Bi6O12Pb (P-1) by r²SCAN → cell volume 587.1 Å³, number of formula units Z 2
CuGe3Sr (I4mm) by vdW-DF2 → cell volume 230.8 Å³, number of atoms in the cell 10
Co2HfTiW2 (Imm2) by r²SCAN → cell volume (12 atoms) 181.6 Å³, volume per atom 15.14 Å³
YScO3 (R3c) by PET-MAD-S 1.6 (machine-learned potential) → cell volume (hexagonal axes) 385.0 Å³, number of atoms in the cell 30
AgAs2Sr2 (C2/m) by r²SCAN+rVV10 → cell volume 528.2 Å³, number of atoms in the cell 20
CCr2NTi2 (Imma) by GGA-PBEsol → cell volume (24 atoms) 248.5 Å³, volume per atom 10.36 Å³
Ag4Al2Mg (R-3m) by r²SCAN → cell volume (hexagonal axes, Z = 3) 370.9 Å³
Ca2NPZn (P2_1/m) by r²SCAN → cell volume (10 atoms) 187.1 Å³, volume per atom 18.71 Å³